DFT results

According to r2SCAN+U, Pb3FeF9·H2O (P-1) has a second-order elastic constant C11 of 70.9 GPa, a second-order elastic constant C12 of 44.9 GPa, a second-order elastic constant C13 of 39.1 GPa, a second-order elastic constant C22 of 77.3 GPa, a second-order elastic constant C23 of 43.6 GPa and a second-order elastic constant C33 of 70.3 GPa. At the r2SCAN+U level, Cu2Mn(AsO4)2 (P-1) shows a second-order elastic constant C45 of -1.1 GPa, a second-order elastic constant C46 of 2.1 GPa and a second-order elastic constant C56 of 5.1 GPa. At the r2SCAN level, Ag2Zn(CO3)2 (R-3) shows a second-order elastic constant C11 of 171 GPa, a second-order elastic constant C12 of 87.2 GPa, a second-order elastic constant C13 of 78.3 GPa, a second-order elastic constant C33 of 102 GPa, a second-order elastic constant C44 of 10.1 GPa and a second-order elastic constant C14 of -7.8 GPa. According to r2SCAN+rVV10 and r2SCAN, HgZnTe2 (Pmn21) has a second-order elastic constant C11 of 70.7 GPa, a second-order elastic constant C12 of 39.2 GPa, a second-order elastic constant C13 of 28.4 GPa, a second-order elastic constant C22 of 73.8 GPa, a second-order elastic constant C23 of 27.9 GPa and a second-order elastic constant C33 of 86.6 GPa. At the r2SCAN+rVV10 level, KYGeS4 (P21) shows a second-order elastic constant C11 of 81.5 GPa, a second-order elastic constant C12 of 15.4 GPa, a second-order elastic constant C13 of 13.5 GPa, a second-order elastic constant C22 of 75.0 GPa, a second-order elastic constant C23 of 10.3 GPa and a second-order elastic constant C33 of 43.2 GPa. According to r2SCAN, Y2Ni4GaGe3 (P-4m2) has a second-order elastic constant C11 of 218 GPa, a second-order elastic constant C12 of 65.3 GPa, a second-order elastic constant C13 of 111 GPa, a second-order elastic constant C33 of 195 GPa, a second-order elastic constant C44 of 64.6 GPa and a second-order elastic constant C66 of 41.3 GPa. According to r2SCAN, LaZnGa6 (P4/mmm) has a second-order elastic constant C11 of 88.1 GPa, a second-order elastic constant C12 of 74.7 GPa, a second-order elastic constant C13 of 43.3 GPa, a second-order elastic constant C33 of 159 GPa, a second-order elastic constant C44 of 56.7 GPa and a second-order elastic constant C66 of 21.4 GPa. At the r2SCAN level, cubic Co2NbSn shows a second-order elastic constant C11 of 267 GPa, a second-order elastic constant C12 of 147 GPa and a second-order elastic constant C44 of 109 GPa.